Mg$_{2}$Zn$_{5}$ (Ibam) / r2SCAN / real part ε$_{1}$ of the complex permittivity for 633 nm light -29 / imaginary part of the dielectric function at 633 nm 36
SrRhZnSn2 (P4/nmm) / r2SCAN / rigidity modulus 21.4 GPa / Young's modulus 58.4 GPa / Poisson's ratio ν 0.36 / calculated density 7.04 g/cm3 / bulk modulus under hydrostatic loading 71.0 GPa / universal anisotropy index A^U 0.33
C12H14N8S2 (C2/c) / r2SCAN+rVV10 shifted to the HSE06 gap / optical absorption edge at 1 μm⁻¹ (direct transitions only) 4.76 eV / computed onset–gap separation (E$_{onset}$ − E$_{gap}$) 0.02 eV / optical absorption edge at 10 μm⁻¹ (direct transitions only) 4.96 eV / absorption coefficient at 589 nm from direct transitions 0.00 per μm / ideal solar cell efficiency for a 0.5 μm thick absorber with direct absorption only 0.0 %
Hf$_{4}$Fe$_{4}$Si$_{7}$ (I4/mmm) / r2SCAN / net spin moment 0.00 Bohr magnetons per atom